{"compound": "AlB5N3P3", "space_group": "Amm2, no. 38", "method": "r²SCAN+D3(BJ)", "unit-cell volume [Å³]": 311.6, "number of formula units Z": 2}
{"compound": "Nb4AuB2S", "space_group": "P-6m2", "method": "r2SCAN", "unit-cell volume [Å³]": 118.9, "number of atoms in the cell": 8}
{"compound": "Sn2VMo2S10", "space_group": "P-3m1", "method": "rVV10", "unit-cell volume [Å³]": 306.1, "number of formula units Z": 1}
{"compound": "SeO2", "space_group": "P42/mbc", "method": "PBEsol", "unit-cell volume (24 atoms) [Å³]": 354.5, "volume per atom [Å³]": 14.77}
{"compound": "FrCs3I4", "space_group": "Cmmm", "method": "r2SCAN", "unit-cell volume (Z = 2) [Å³]": 959.1}
{"compound": "CsSbO2", "space_group": "C2/c, no. 15", "method": "HSE06", "unit-cell volume [Å³]": 396.9, "number of formula units Z": 4}
{"compound": "HfZr2O6", "space_group": "P21/c", "method": "r2SCAN", "unit-cell volume [Å³]": 421.9, "number of formula units Z": 4}
{"compound": "CaThAsI3", "space_group": "P21/m, no. 11", "method": "r²SCAN+rVV10", "unit-cell volume (12 atoms) [Å³]": 435.5}
{"compound": "Rb4PtPdC4", "space_group": "P-3m1, no. 164", "method": "revPBE", "unit-cell volume (Z = 1) [Å³]": 282.5}
{"compound": "CuPt-type Ga2AsSb", "method": "PBE", "unit-cell volume (hexagonal axes) [Å³]": 322.6, "number of formula units Z": 3}
{"compound": "Gd2PtAl4Si2", "space_group": "I4/mmm, no. 139", "method": "r2SCAN", "unit-cell volume [Å³]": 343.1, "number of formula units Z": 2}
{"compound": "LaBN", "space_group": "Cmcm, no. 63", "method": "r2SCAN", "unit-cell volume [Å³]": 171.8, "number of atoms in the cell": 12, "volume per atom [Å³]": 14.32}
{"compound": "Li3Ni2Cr3S8", "space_group": "P-3m1", "method": "r²SCAN+rVV10", "unit-cell volume [Å³]": 239.8, "number of atoms in the cell": 16}
{"compound": "Ba3As3P3N8O6", "space_group": "P1, no. 1", "method": "SevenNet-0 (machine-learned potential)", "unit-cell volume [Å³]": 336.1, "number of formula units Z": 1, "volume per atom [Å³]": 14.62}
{"compound": "B1 rubidium hydride", "method": "r²SCAN+rVV10", "unit-cell volume (8 atoms) [Å³]": 210.4}
{"compound": "Ca(O2)2", "space_group": "I4/mmm", "method": "r2SCAN", "unit-cell volume (Z = 2) [Å³]": 129.0, "volume per atom [Å³]": 12.90}
{"compound": "ditantalum pentoxide", "space_group": "P4/nmm, no. 129", "method": "HSE06", "unit-cell volume (Z = 2) [Å³]": 198.7}
{"compound": "Sn5Ge3O8", "space_group": "Cm", "method": "rev-vdW-DF2", "unit-cell volume [Å³]": 540.2, "number of atoms in the cell": 32}
{"compound": "Hf2ZrIr", "space_group": "Cmcm, no. 63", "method": "r2SCAN", "unit-cell volume (16 atoms) [Å³]": 332.5, "volume per atom [Å³]": 20.78}
{"compound": "SnSi2O6", "space_group": "C222", "method": "optB88-vdW", "unit-cell volume (Z = 2) [Å³]": 291.3}
{"compound": "SnSi2N4", "space_group": "Pm, no. 6", "method": "PET-MAD-S 1.6 (machine-learned potential)", "unit-cell volume (14 atoms) [Å³]": 169.1}
{"compound": "BiSbTeSe2", "space_group": "R3m, no. 160", "method": "B3LYP", "remark": "it relaxed far from the starting structure", "unit-cell volume (hexagonal axes) [Å³]": 682.4, "number of atoms in the cell": 15, "volume per atom [Å³]": 45.49}
{"compound": "SrPd2GaSi", "space_group": "P4/nmm", "method": "r2SCAN", "unit-cell volume [Å³]": 191.6, "number of formula units Z": 2, "volume per atom [Å³]": 19.16}
{"compound": "C12H8O2S", "space_group": "C2/c, no. 15", "method": "r²SCAN+D3(BJ)", "unit-cell volume (92 atoms) [Å³]": 944.1}